{"compound": "TaFeSi", "space_group": "Pnma", "method": "r2SCAN meta-GGA", "isobaric heat capacity at 300 K [J/(mol K)]": 67.5, "heat capacity per unit mass at 300 K [kJ/(kg K)]": 0.254, "electronic contribution to the heat capacity [J/(mol K)]": 1.2}
{"compound": "Ca8PdAg2", "space_group": "C2/m", "method": "r2SCAN meta-GGA", "distance to the convex hull [meV per atom]": 62, "cohesive energy [eV/atom]": 2.63, "DOS at E_F [per eV per atom]": 0.85, "γ_band [mJ/(mol K²)]": 22.1, "mass per unit volume [g/cc]": 3.10}